Computed values

DFT-r2SCAN predicts that LiPr4CuO8 (Cmmm) has an energy of formation of -2.94 eV per atom.

r2SCAN+rVV10 gives a-B:H (32 at.% H, 2.122 g/cc) (remark: a learned potential made the glass) a Young's modulus of 263.744 GPa, a mean coordination of 6.324, a mean bond length of 1.758 Å, a formation energy of 0.128 eV/atom and a pressure of 19.032 GPa.

r2SCAN with HSE06 band edges gives a vacancy on the F sublattice in podlesnoite (BaCa2(CO3)2F2) (remark: further charges may be stable) an emission width at 300 K (hole capture at charge 0) of 0.70 eV.

DFT-r2SCAN gives the (0 0 1) La6FeCoIn2 surface (I4mm) (terminated by La2In2 over Fe and, on the other side, terminated by La4Co over Fe) a mean surface energy of 0.76 J/m² and a mean tensile surface stress averaged over directions of 0.8 N/m.

DFT-r2SCAN gives MnFe2Al3 (P4/mmm) (external pressure of 12 GPa) a lowest optical phonon at the zone centre (negative if imaginary) of 184.8 cm⁻¹.

DFT-r2SCAN gives HfPtCu4 (F-43m) a unscreened plasma energy of free electrons of 3.12 eV, a lowest plasmon of 1.61 eV, a width of clear window above plasmon of 0.00 eV, a sunlight absorbed by an opaque piece of 42 %, a daylight through a 10 nm film of 20 % and a mean interband ε2 from 800 to 2500 nm of 40.

DFT-r2SCAN gives CrZnAl2 (I4/mmm) an electrons per atom (filled shells, Cr 3d) of 5.3, a band centre from the Fermi level (filled shells, Cr 3d) of -1.92 eV, an electrons per atom (filled shells, Zn 3d) of 9.9, a band centre from the Fermi level (filled shells, Zn 3d) of -7.71 eV, an electrons per atom (filled shells, Al 3p) of 2.6 and a band centre from the Fermi level (filled shells, Al 3p) of -3.90 eV.

DFT-r2SCAN gives CsNa4Ag3F12 (Im-3) a magnetisation of 0.080 T and a spin polarisation at Fermi level of 100 %.

DFT-r2SCAN gives Ba3Sr3Mg2 (Immm) an elastic constant (C44) of 11.0 GPa, an elastic constant (C55) of 9.7 GPa and an elastic constant (C66) of 10.2 GPa.

r2SCAN+rVV10 predicts that amorphous Hf59Si23Y18 oxynitride with 24% N (remark: a learned potential made the glass; this method failed its lab check; its conductivities tend to be low) has a Allen-Feldman thermal conductivity (100 K) of 0.373 W/(m K), a Allen-Feldman thermal conductivity (150 K) of 0.507 W/(m K), a Allen-Feldman thermal conductivity (200 K) of 0.607 W/(m K), a Allen-Feldman thermal conductivity (250 K) of 0.681 W/(m K), a Allen-Feldman thermal conductivity (400 K) of 0.804 W/(m K) and a Allen-Feldman thermal conductivity (500 K) of 0.844 W/(m K).

DFT-r2SCAN predicts that Au2Al2Bi (I4/mmm) has an absorption of a small sphere in water (400 to 700 nm) of 11 μm²/μm³ and an absorption of a small sphere in water (700 to 1350 nm) of 2.7 μm²/μm³.

r2SCAN+rVV10 gives YSc4Ir5 (P4/mmm) a volume of 17.0 Å³ per atom.

r2SCAN + spin-orbit coupling gives electron carriers in Mg2Al2Te2Se3 (P-3m1) a Seebeck coefficient at 300 K (doping 1e+18 per cm³) of -498 μV/K, a Seebeck coefficient at 300 K (doping 1e+19 per cm³) of -304 μV/K, a Seebeck coefficient at 300 K (doping 1e+20 per cm³) of -138 μV/K and a Seebeck coefficient at 300 K (doping 1e+21 per cm³) of -36 μV/K.

DFT-PBEsol gives YZr2Ni (P4mm) a volume of 20.8 Å³ per atom.

DFT-r2SCAN gives distorted perovskite strontium hafnium sulfide an electronic permittivity of 7.33, an ionic permittivity of 30.9, a refractive index of 2.71, a birefringence of 0.069, a reflectance below the gap of 0.212 and an electronic polarisability of 18.9 Å³ per formula unit.

r2SCAN+rVV10 predicts that Sr3NiP2 (Pnma) has a nearest neighbours (Ni–P) of 2.43 Å, a nearest neighbours (Sr–Ni) of 2.95 Å and a nearest neighbours (Sr–P) of 2.99 Å.

r2SCAN+U+rVV10 gives TlCuBr5 (C2/c) a net moment of 0.00 μB per atom.

r2SCAN+rVV10 gives monoclinic Al2O3(100) grown on SrGeTeO6(11-20) a work of separation of 1.50 J/m², a shortest distance across of 1.82 Å and an interface dipole of 0.04 eV.

DFT-r2SCAN predicts that La3O2Se2 (C2/m) has a nearest neighbours (La–O) of 2.34 Å and a nearest neighbours (La–Se) of 2.99 Å.

DFT-r2SCAN gives CaLa2Ta2N6 (I4/mmm) a field gradient Vzz (Ca) of -0.66 ×10²¹ V/m², a field gradient's asymmetry (Ca) of 0.00, a quadrupole coupling size (Ca) of 0.651 MHz, a highest NQR line (Ca) of 0.139 MHz, a field gradient Vzz (La) of -14.2 ×10²¹ V/m² and a field gradient's asymmetry (La) of 0.00.

DFT-r2SCAN predicts that Sc6MgZn5 (Immm) has a nearest neighbours (Sc–Zn) of 2.86 Å and a nearest neighbours (Sc–Mg) of 2.97 Å.

vdW-DF-cx gives Bi3TeS2 (P-3m1) a density of 7.78 g/cm³, an energy above competing phases of 32 meV/atom and a states at Fermi level of 0.06 per eV per atom.

r2SCAN+U predicts that ahlfeldite (NiSeO3·2H2O) (at T = 300 K) has a lattice thermal conductivity (a) of 3.7 W/(m K), a lattice thermal conductivity (b) of 2.8 W/(m K) and a lattice thermal conductivity (c) of 2.9 W/(m K).

r2SCAN with HSE06 band edges predicts that C at the As position in CaZn2As2 (P-3m1) (at the chemical potential limit most favorable to the defect) has a formation energy with Fermi level in mid gap of 2.02 eV.

r2SCAN+U gives Cd2NiF6 (P42/mnm) an energy above hull of 41 meV/atom and a density of 5.32 g/cm³.

DFT-r2SCAN gives Sc2GaF9 (P-3m1) (remark: without LO-TO splitting) a top optical phonon of 678 cm⁻¹.

DFT-HSE06 predicts that a complex of Cu at an interstitial site and C at the O position in m-hafnium dioxide (remark: C_O–Cu_i(+5) may not be converged; a level of C_O–Cu_i may be missing) has a net spin moment (charge +5) of 0 μB.

DFT-r2SCAN predicts that MgAg2Zn4 (Cm) has an energy of formation of -0.04 eV per atom.

HSE06+D3(BJ) predicts that Mo2O2BrCl7 (P1) has a bulk modulus of 11 GPa.

rVV10 predicts that Sn2SSe (R3m) has a computed band gap of 0.31 eV.

r2SCAN+rVV10 predicts that Co2VTe6 (C2/m) has a quadrupole coupling size (V) of 3.74 MHz and a highest NQR line (V) of 0.738 MHz.

DFT-r2SCAN gives ZnAl10O16 (R3m) an elastic constant (C11) of 420 GPa, an elastic constant (C12) of 132 GPa, an elastic constant (C13) of 105 GPa, an elastic constant (C33) of 387 GPa, an elastic constant (C44) of 89.8 GPa and an elastic constant (C14) of -37.4 GPa.